Simulation summary

| compound | space group | case | theory | third- to second-order force ratio F_3/F_2 in percent at classical thermal displacements | percent 4-phonon contribution to τ⁻¹ of heat-carrying phonons | off-diagonal contribution to lattice thermal conductivity in percent |
|---|---|---|---|---|---|---|
| rhombohedral B2 Ba2 Mg1 O6 | #166 | 600 K | DFT (r2SCAN) | 20 | 32 | 30 |
| NaCl-type manganese mononitride | - | 600 K | DFT (r2SCAN) | 24 | 11 | 2 |
| trigonal Ir1 O6 Pt1 Zn1 | #163 | 600 K | DFT (r2SCAN) | 20 | 17 | 14 |
| trigonal Y2O2Se (yttrium oxyselenide) | #164 | 600 K | DFT (r2SCAN) | 20 | 9 | 3 |